Simulation summary

[HSE06 + spin-orbit coupling] RuAl2 (Fddd): undoped Seebeck coefficient α at 300 K (scattering rate ∝ DOS) = 977 μV K⁻¹, undoped Seebeck coefficient α at 600 K (scattering rate ∝ DOS) = 492 μV K⁻¹, undoped Seebeck coefficient α at 900 K (scattering rate ∝ DOS) = 327 μV K⁻¹
[HSE06 + spin-orbit coupling] CuGeSiP3 (Cm, #8): undoped Seebeck coefficient α at 300 K (scattering rate ∝ DOS) = -272 μV K⁻¹, undoped Seebeck coefficient α at 600 K (scattering rate ∝ DOS) = -65 μV K⁻¹, undoped Seebeck coefficient α at 900 K (scattering rate ∝ DOS) = -3 μV K⁻¹
[r²SCAN + spin-orbit coupling] Bi2SeS2 (R-3m) (remark: The undoped crystal's own electrons and holes change the coefficient by 10 μV/K or more up to 10¹⁹ per cm³ at 600 K and up to 10²⁰ at 900 K, and the second set's often at heavier doping and lower temperature too. Those values, of which some even have their sign reversed, hang on the gap, and on giving electrons and holes the same relaxation time. r2SCAN usually makes a gap too narrow. HSE06 gives these bands a gap of 0.62 eV): undoped Seebeck coefficient α at 300 K (scattering rate ∝ DOS) = -667 μV K⁻¹, undoped Seebeck coefficient α at 600 K (scattering rate ∝ DOS) = -346 μV K⁻¹, undoped Seebeck coefficient α at 900 K (scattering rate ∝ DOS) = -232 μV K⁻¹
[r²SCAN + spin-orbit coupling] Al4SiC4 (P63mc): undoped Seebeck coefficient α at 900 K (scattering rate ∝ DOS) = -818 μV K⁻¹
[r²SCAN + spin-orbit coupling] Ba2InAsS5 (Cmc21, #36): undoped Seebeck coefficient α at 900 K (scattering rate ∝ DOS) = -380 μV K⁻¹
[HSE06 + spin-orbit coupling] Zn3In2Te6 (R3, #146): undoped Seebeck coefficient α at 900 K (scattering rate ∝ DOS) = -678 μV K⁻¹
[r²SCAN + spin-orbit coupling] Pt5AlP (P4/mmm) (remark: The undoped crystal's own electrons and holes change the coefficient by 10 μV/K or more up to 10²⁰ per cm³ at 300 K, up to 10²¹ at 600 K and up to 10²¹ at 900 K, and the second set's often at heavier doping and lower temperature too. Those values, of which some even have their sign reversed, hang on the overlap, and on giving electrons and holes the same relaxation time. r2SCAN can close a real gap. HSE06 gives these bands no gap): undoped Seebeck coefficient α at 300 K (scattering rate ∝ DOS) = -6 μV K⁻¹, undoped Seebeck coefficient α at 600 K (scattering rate ∝ DOS) = 0 μV K⁻¹, undoped Seebeck coefficient α at 900 K (scattering rate ∝ DOS) = 4 μV K⁻¹
[r²SCAN + spin-orbit coupling] LiSmCu2P2 (P-3m1) (remark: The undoped crystal's own electrons and holes change the coefficient by 10 μV/K or more up to 10²¹ per cm³ at 300 K, up to 10²¹ at 600 K and up to 10²¹ at 900 K, and the second set's often at heavier doping and lower temperature too. Those values, of which some even have their sign reversed, hang on the overlap, and on giving electrons and holes the same relaxation time. r2SCAN can close a real gap. In the DFT code and without spin-orbit coupling, HSE06 gives these bands no gap): undoped Seebeck coefficient α at 300 K (scattering rate ∝ DOS) = -6 μV K⁻¹, undoped Seebeck coefficient α at 600 K (scattering rate ∝ DOS) = -10 μV K⁻¹, undoped Seebeck coefficient α at 900 K (scattering rate ∝ DOS) = -10 μV K⁻¹
[HSE06 + spin-orbit coupling] HgCdTe2 (P3m1): undoped Seebeck coefficient α at 300 K (scattering rate ∝ DOS) = -567 μV K⁻¹, undoped Seebeck coefficient α at 600 K (scattering rate ∝ DOS) = -270 μV K⁻¹, undoped Seebeck coefficient α at 900 K (scattering rate ∝ DOS) = -176 μV K⁻¹
[r²SCAN + spin-orbit coupling] Ag2SnSe2S (Cmc21, #36) (remark: The undoped crystal's own electrons and holes change the coefficient by 10 μV/K or more up to 10¹⁸ per cm³ at 300 K, up to 10¹⁹ at 600 K and up to 10²⁰ at 900 K, and the second set's often at heavier doping and lower temperature too. Those values, of which some even have their sign reversed, hang on the gap, and on giving electrons and holes the same relaxation time. r2SCAN usually makes a gap too narrow. HSE06 gives these bands a gap of 0.80 eV): undoped Seebeck coefficient α at 300 K (scattering rate ∝ DOS) = -362 μV K⁻¹, undoped Seebeck coefficient α at 600 K (scattering rate ∝ DOS) = -164 μV K⁻¹, undoped Seebeck coefficient α at 900 K (scattering rate ∝ DOS) = -107 μV K⁻¹
[r²SCAN + spin-orbit coupling] Zr2TiNi3PdAs4 (Pm) (remark: The undoped crystal's own electrons and holes change the coefficient by 10 μV/K or more up to 10²⁰ per cm³ at 300 K, up to 10²¹ at 600 K and up to 10²¹ at 900 K, and the second set's often at heavier doping and lower temperature too. Those values, of which some even have their sign reversed, hang on the overlap, and on giving electrons and holes the same relaxation time. r2SCAN can close a real gap. HSE06 gives these bands no gap): undoped Seebeck coefficient α at 300 K (scattering rate ∝ DOS) = 13 μV K⁻¹, undoped Seebeck coefficient α at 600 K (scattering rate ∝ DOS) = 24 μV K⁻¹, undoped Seebeck coefficient α at 900 K (scattering rate ∝ DOS) = 26 μV K⁻¹
[r²SCAN + spin-orbit coupling] Cd3Te2S (P3m1, #156) (remark: The undoped crystal's own electrons and holes change the coefficient by 10 μV/K or more up to 10¹⁸ per cm³ at 600 K and up to 10¹⁹ at 900 K, and the second set's often at heavier doping and lower temperature too. Those values, of which some even have their sign reversed, hang on the gap, and on giving electrons and holes the same relaxation time. r2SCAN usually makes a gap too narrow. HSE06 gives these bands a gap of 0.70 eV): undoped Seebeck coefficient α at 300 K (scattering rate ∝ DOS) = -555 μV K⁻¹, undoped Seebeck coefficient α at 600 K (scattering rate ∝ DOS) = -300 μV K⁻¹, undoped Seebeck coefficient α at 900 K (scattering rate ∝ DOS) = -213 μV K⁻¹